In experiments on Ti5Si3 (P63/mcm), the band gap is 0 eV (metallic, no gap). Mn5Si3-type Ti5Si3 was studied in r2SCAN meta-GGA, where its computed E_g equals 0.0 eV.